Simulation summary

compound & symmetry & theory & result \\
\hline
Pd4Cu5 intermetallic & Immm & r2SCAN & unit cell volume 235.8 Å³; number of formula units Z 2 \\
NbWMo4 & P3m1 & BEEF-vdW & unit cell volume 97.56 Å³; number of formula units Z 1; volume per atom 16.26 Å³ \\